crystal	symmetry	theory	result
Pb3Sn3S2Te4	P4mm, #99	PET-OMat-S (machine-learned potential)	unit cell volume 383.2 Å³; number of atoms in the cell 12; volume per atom 31.93 Å³
hexagonal close-packed Lu	-	RPBE	unit cell volume (2 atoms) 60.88 Å³; volume per atom 30.44 Å³
B6P5N	P31m, #157	r2SCAN+D4	unit cell volume 126.1 Å³; number of atoms in the cell 12
SrZrO2	R3m	MACE-MPA-0 (machine-learned potential)	unit cell volume (hexagonal axes, Z = 3) 217.4 Å³; volume per atom 18.12 Å³
CsKP3	Fmmm	GGA-PBEsol	unit cell volume 1259 Å³; number of formula units Z 8
CdPb4S5	P-6m2, #187	GGA-PBEsol	unit cell volume (20 atoms) 598.5 Å³
MgAl2HfO6	R3, #146	MACE-MPA-0 (machine-learned potential)	unit cell volume (hexagonal axes, Z = 3) 299.8 Å³; volume per atom 9.994 Å³
rutile MgF2	P42/mnm	PET-MAD-S 1.6 (machine-learned potential)	unit cell volume (6 atoms) 64.79 Å³; volume per atom 10.80 Å³